DFT results

- Cs2ZnPb (Cmcm): r²SCAN total magnetic moment per formula unit 0.00 Bohr magnetons
- Ce3Ir2B2N3 (I4/mmm): r²SCAN magnetic moment 2.5 μB per formula unit